Simulation summary

DFT-PBEsol predicts that SrAu3Sn (P4/nmm) has a unit cell volume of 235.4 Å³, a number of atoms in the cell of 10 and a volume per atom of 23.54 Å³.

RPBE gives fcc titanium a unit cell volume (4 atoms) of 71.27 Å³.

DFT-r2SCAN gives KScBr$_{4}$ (#14) a unit-cell volume (Z = 2) of 403.3 Å³.

MACE-MPA-0+D3(BJ) (machine-learned potential) gives MgHg2Zn3Te6 (P3m1) a unit cell volume (12 atoms) of 378.7 Å³.

PET-OMat-S (machine-learned potential) predicts that HfTi$_{3}$MoC$_{5}$ (#160) has a unit cell volume (hexagonal axes, 30 atoms) of 320.1 Å³.

DFT-r2SCAN predicts that FrAuSe (#63) has a volume of the unit cell of 463.6 Å³ and a number of formula units Z of 4.

DFT-PBE gives SnC8Si (Cm) a volume of the conventional unit cell of 167.8 Å³, a number of formula units Z of 2 and a volume per atom of 8.391 Å³.

r2SCAN+rVV10 predicts that PdPt2Te3 (P63/mmc) has a unit cell volume of 259.4 Å³, a number of atoms in the cell of 12 and a volume per atom of 21.62 Å³.